Calculated properties

We ran r2SCAN+rVV10 on amorphous C38Si38H24 (mass density 2.109 g cm⁻³) (remark: a learned potential made the glass; this method failed its lab check; its conductivities tend to be low) and found that its Allen-Feldman thermal conductivity (600 K) is 0.993 W/(m K).
When D022 TaNi3 is calculated with PBEsol + spin-orbit coupling, the resistivity rise at 300 K is 0.37 % per K, the resistivity at 77 K is 1.2 μΩ cm, the resistivity of 8nm wire along best of three axes at 300 K is 19 μΩ cm, the current weighted mean free path at 300 K is 14 nm, the Drude lifetime at 300 K is 28 fs and the electronic thermal conductivity by Wiedemann Franz at 300 K is 75 W/(m K).
When V_O in zircon-type yttrium arsenate (I4_1/amd) is calculated with r2SCAN with HSE06 band edges (remark: further charges may be stable), the unpaired electrons (charge +2) is 0.00, the unpaired electrons (charge +1) is 1 and the unpaired electrons (charge 0) is 0.00.
When LaY2AlO (P4/mmm) is calculated with r2SCAN, the shear modulus is 45.6 GPa, the Young's modulus is 115 GPa, the Poisson ratio is 0.26, the density is 5.27 g/cm³, the hydrostatic bulk modulus is 80.0 GPa and the universal anisotropy index is 0.30.
We ran r2SCAN+rVV10 on P-31m InSiTe3(0001) on P-3m1 TiS2(0001), fit 2 and found that its work of separation is 0.276 J/m², its shortest distance across is 3.47 Å and its interface dipole is -0.603 eV.
When Hf2Ti2CN3 (Pmm2) is calculated with PBEsol, the lowest optical phonon at the zone centre (negative if imaginary) is 130.3 cm⁻¹.
When SmBiS3 (Pnma) is calculated with r2SCAN, the energy of formation is -1.41 eV/atom.
We ran r2SCAN on Rh3CoCu6Al2 (Cm) and found that its density of states within about 0.4 eV of the Fermi level is 0.433 states/eV per atom, its spin polarisation near the Fermi level is -18.46 % and its largest spin moment on one atom is 2.152 μB.
We ran r2SCAN+rVV10 on amorphous 46.7SnO2-17.3In2O3-16Ga2O3-20SiO2 (mol%) (remark: a learned potential made the glass) and found that its electronic dielectric constant is 3.79 and its static dielectric constant is 13.2.
When K12Ir4O17 (Pmm2) is calculated with r2SCAN, the volume is 17.7 Å³/atom.
When olivine Mn2GeS4 (300 K) is calculated with r2SCAN, the frequency below which heat is carried (50%) is 42 cm-1 and the frequency below which heat is carried (90%) is 93 cm-1.
We ran r2SCAN on Ti2PtAl (Immm) and found that its plasma frequency is 4.70 eV, its rms Fermi velocity is 4.55 ×10⁵ m/s, its resistivity times mean free path is 10.9 ×10⁻¹⁶ Ω m², its lowest plasma frequency is 3.54 eV, its highest plasma frequency is 5.80 eV and its resistivity times mean free path along best axis is 7.08 ×10⁻¹⁶ Ω m².
We ran r2SCAN on FrGdO2 (P6_3/mmc) and found that its mean electron mass is 0.45 m_e.
We ran HSE06 on Mg7MoO4(O2)6 (P1) and found that its calculated band gap is 1.64 eV.
When CuAu-ordered GaAlN2 (P-4m2) (temperature: 300, mass of: Ga, mass: 27.0) is calculated with Boltzmann equation in r2SCAN, with Ga's mass set to 27, the mean lattice thermal conductivity at 300 K by the Boltzmann equation in r2SCAN, with one element's mass changed is 236.57 W/(m K), the lattice thermal conductivity in its best direction at 300 K by the Boltzmann equation in r2SCAN, with one element's mass changed is 239.83 W/(m K), the lattice thermal conductivity in its worst direction at 300 K by the Boltzmann equation in r2SCAN, with one element's mass changed is 230.04 W/(m K), the ratio of the best direction's lattice thermal conductivity to the worst's at 300 K by the Boltzmann equation in r2SCAN, with one element's mass changed is 1.04, the mean lattice thermal conductivity with one isotope of each element at 300 K by the Boltzmann equation in r2SCAN, with one element's mass changed is 247.00 W/(m K) and the mean width of the phonons, as a share of their frequency, at 300 K by the Boltzmann equation in r2SCAN, with one element's mass changed is 0.20 %.
We ran r2SCAN on K2H7P3O9(101) surface (P-1) (H (out of HO) termination above O, H, HO, P, O (out of HO) and P) and found that its outer atoms move out from slab middle (H) is -1.20 Å.
When ZrTi5V2Mn4C2 (I-4m2) is calculated with r2SCAN, the bulk modulus is 121 GPa.
We ran HSE06 + spin-orbit coupling on hole transport in RuGa2 (Fddd) and found that its highest power factor over relaxation time (300 K) is 3.5 ×10¹⁰ W/(m K² s), its highest power factor over relaxation time (600 K) is 12 ×10¹⁰ W/(m K² s) and its highest power factor over relaxation time (900 K) is 33 ×10¹⁰ W/(m K² s).
We ran r2SCAN on CaPd3O4 (Pm-3n) and found that its bulk modulus is 184 GPa.
When Rh2Cu2Zn3 (R-3m) is calculated with r2SCAN, the colour CIELAB (L*) is 80, the colour CIELAB (a*) is -1, the colour CIELAB (b*) is 4 and the colour CIELAB (C*) is 4.
We ran r2SCAN + spin-orbit coupling on BaSrMgAs2 (Cmc2_1) and found that its undoped Seebeck coefficient (600 K) is -383 μV/K and its undoped Seebeck coefficient (900 K) is -296 μV/K.
We ran r2SCAN on Zn3SeS2 (Cc) and found that its shear modulus is 33.8 GPa, its Young's modulus is 87.8 GPa, its Poisson ratio is 0.30, its density is 4.56 g/cm³, its hydrostatic bulk modulus is 73.6 GPa and its universal anisotropy index is 0.85.
We ran HSE06+D3 on MoSbO5 (P-1) (remark: the magnetic order is undecided) and found that its largest atomic moment is 0.36 μB, its magnetisation is 0.04 T and its lead of parallel spins over the best other order is 0.0 meV per magnetic atom.
When Hf3Nb2Ge3 (P63/mcm) is calculated with r2SCAN, the resistivity times mean free path along worst axis is 28.1 ×10⁻¹⁶ Ω m².